DFT results

formula	space group	method	remark	result
Ca10N4SeS3	P1	HSE06	-	unit cell volume 377.6 Å³; number of formula units Z 1
MoWIr2Co4	Amm2	r2SCAN	doubtful	unit cell volume 203.4 Å³; number of atoms in the cell 16
YCu6Al6	Immm	PET-OMAD-S (machine-learned potential)	-	unit cell volume (26 atoms) 367.1 Å³
TiMnV4Mo2	Pmmn	SevenNet-l3i5 (machine-learned potential)	-	unit cell volume (Z = 2) 224.0 Å³
Ga2B2N3As	P-6m2	rev-vdW-DF2	-	unit cell volume (8 atoms) 112.8 Å³; volume per atom 14.10 Å³
Zr10AlGaSn6	P-31m	r2SCAN	-	unit cell volume 386.8 Å³; number of atoms in the cell 18
C14H18I2N2P2	P2_1	r²SCAN+rVV10	-	unit cell volume 855.8 Å³; number of atoms in the cell 76
Mg3ZnO4	P3m1	PET-OMat-S (machine-learned potential)	-	unit cell volume 98.32 Å³; number of formula units Z 1; volume per atom 12.29 Å³
Ba2Sr2Au4As3P	C2	PET-MAD-S 1.6 (machine-learned potential)	-	unit cell volume 622.6 Å³; number of atoms in the cell 24
Mn3Fe4P	Im-3m	r2SCAN	-	unit cell volume (Z = 2) 182.6 Å³
SiCO4	P1	MACE-MPA-0 (machine-learned potential)	-	unit cell volume 149.9 Å³; number of atoms in the cell 12
LiMg2RuH7	P63/mmc	r2SCAN	-	unit cell volume (Z = 2) 200.9 Å³
Zr4Fe4Ge7	I4/mmm	r2SCAN	-	unit cell volume (60 atoms) 942.6 Å³
Ba4Ga6Al8SiGe	I-42m	MACE-MPA-0 (machine-learned potential)	-	unit cell volume 923.9 Å³; number of formula units Z 2
MgCdZn3O5	R3m	MACE-MPA-0+D3(BJ) (machine-learned potential)	-	unit cell volume (hexagonal axes, 30 atoms) 386.6 Å³
TaPdGe	P4/nmm	r2SCAN	-	unit cell volume (6 atoms) 101.2 Å³
BaAg2InSn	I-4m2	optB86b-vdW	-	unit cell volume (10 atoms) 266.3 Å³
Zr2Mn3Co3Ir2	R-3m	r2SCAN	-	unit cell volume (hexagonal axes) 437.4 Å³; number of atoms in the cell 30
KAgBr2	P4/nmm	MACE-MPA-0+D3(BJ) (machine-learned potential)	-	unit cell volume (8 atoms) 259.8 Å³
PdIr	R-3m	PET-MAD-S 1.6 (machine-learned potential)	-	unit cell volume (hexagonal axes, Z = 6) 174.1 Å³
TaCr3Al2C2	P3m1	r2SCAN	-	unit cell volume 94.50 Å³; number of formula units Z 1
delafossite PdCoO2	R-3m	HSE12s	-	unit cell volume (hexagonal axes, 12 atoms) 120.6 Å³; volume per atom 10.05 Å³
Al(N3)3	R-3	r2SCAN	-	unit cell volume (hexagonal axes, Z = 3) 605.7 Å³
CaCrOS	Cmc2_1	SevenNet-l3i5 (machine-learned potential)	doubtful: it relaxed to a cell whose proportions differ from the given one's by over 8%	unit cell volume (Z = 4) 307.8 Å³